MnO2 (manganese dioxide) in Pnnm, #58 by MACE-MPA-0 (machine-learned potential) → unit-cell volume 58.70 Å³, number of atoms in the cell 6
GaPt4Si in P4/mmm, #123 by MS-PBEl → cell volume (6 atoms) 93.72 Å³, volume per atom 15.62 Å³
Cs2N2Se in R-3m, #166 by GGA-PBEsol → conventional cell volume (hexagonal axes) 443.0 Å³, number of atoms in the cell 15
PbGe13O28 in Cmmm by r2SCAN+rVV10 → cell volume V (84 atoms) 802.2 Å³
NdRuAsO in P4/nmm by r²SCAN → cell volume V (Z = 2) 140.2 Å³
Ba2CuO4 in I4/mmm, #139 by r²SCAN → unit cell volume 207.5 Å³, number of atoms in the cell 14
CdAs2O6 (cadmium metaarsenate) in P-31m, #162 by PET-OMAD-S (machine-learned potential) → volume of the unit cell 102.0 Å³, number of formula units Z 1
BaSr3Zn2 in P4mm, #99 by AM05 → volume of the unit cell (6 atoms) 222.5 Å³
Cs2F6LuNa in Fm-3m, #225 by SevenNet-0+D3(BJ) (machine-learned potential) → cell volume (Z = 4) 731.2 Å³
Cu4InY in F-43m, #216 by r²SCAN → cell volume V 369.8 Å³, number of formula units Z 4
Ir3Mg in Imm2, #44 by HSE → cell volume 113.5 Å³, number of atoms in the cell 8, volume per atom 14.19 Å³
BiMgNaO4 in Imma, #74 by r²SCAN → volume of the unit cell 376.0 Å³, number of formula units Z 4